Simulation summary

Within r²SCAN shifted to the HSE06 gap, lithium orthotantalate (No. 139) is found to have a direct optical absorption onset E$_{onset}$ at 1 μm⁻¹ of 5.16 eV, a theoretical absorption edge offset above E$_{g}$ of 2.08 eV, a direct optical absorption onset E$_{onset}$ at 10 μm⁻¹ of 5.23 eV, an α$_{dir}$(589 nm) of 0.00 per μm and a photovoltaic efficiency limit of a 0.5 μm film from direct optical transitions of 0.0 %.
Within r²SCAN + SOC, C$_{6}$H$_{11}$N$_{2}$O$_{4}$P (No. 2) is found to have a valence-band spin splitting of 0.00 meV, a valence-band spin-splitting coefficient α of 0.00 eV Å, a CB spin splitting of 0.00 meV and a conduction-band spin-splitting coefficient α of 0.00 eV Å.